Calculated properties

According to r²SCAN, monoclinic MgCu₄O₃ [C2/c] has a unit-cell volume (Z = 8) of 782.7 Å³ and a volume per atom of 12.23 Å³. According to BEEF-vdW, rhombohedral Sb₂Te₃ has a conventional cell volume (hexagonal axes) of 540.8 Å³ and a number of formula units Z of 3. At the r²SCAN+rVV10 level, Cs2MnSe2 [Ibam] shows a conventional cell volume of 712.0 Å³, a number of atoms in the cell of 20 and a volume per atom of 35.60 Å³. According to r²SCAN+rVV10, 2H-NbLiS₂ has a cell volume (Z = 2) of 125.4 Å³. At the PBEsol+D3(BJ) level, trigonal ordered Si₁.₅Sn₀.₅C [P321] shows a volume of the unit cell (12 atoms) of 170.4 Å³ and a volume per atom of 14.20 Å³. At the GGA-PBE level, bcc Co shows a volume of the unit cell of 22.09 Å³ and a number of atoms in the cell of 2. At the GGA-PBE level, tetragonal Al₈YLa₃ [P4̄m2] shows a unit cell volume of 263.7 Å³ and a number of formula units Z of 1. At the r²SCAN level, Ni₂LiO₄ spinel shows a volume of the unit cell of 514.1 Å³ and a number of atoms in the cell of 56. At the GGA-PBEsol level, cuprite-type Ag₂O shows a unit-cell volume of 104.1 Å³, a number of formula units Z of 2 and a volume per atom of 17.34 Å³. According to SevenNet-0 (machine-learned potential), tetragonal PdWNb₆ [I4/mmm] has a unit-cell volume of 281.9 Å³ and a number of formula units Z of 2. At the DFT-LDA level, NiAs-type CrTe shows a cell volume of 83.63 Å³ and a number of atoms in the cell of 4. At the PET-OMAD-S (machine-learned potential) level, cubic InPt₂Zr [Fm3̄m] shows a unit-cell volume of 283.6 Å³, a number of formula units Z of 4 and a volume per atom of 17.72 Å³. At the GGA-PBEsol level, Ba2CdAuZn4 [Pm] (remark: doubtful: it relaxed to a cell whose proportions differ from the given one's by over 8%) shows a unit cell volume (Z = 1) of 183.0 Å³. According to r²SCAN, ErYCu2O4 [P-3m1] has a conventional cell volume (8 atoms) of 120.4 Å³. According to r²SCAN, monoclinic V₂U₂CuRbO₁₂ [P2₁/c] has a conventional cell volume of 672.5 Å³, a number of atoms in the cell of 36 and a volume per atom of 18.68 Å³. According to GGA-PBEsol, orthorhombic Cd₃SSeTe [Imm2] has a unit-cell volume (12 atoms) of 345.6 Å³.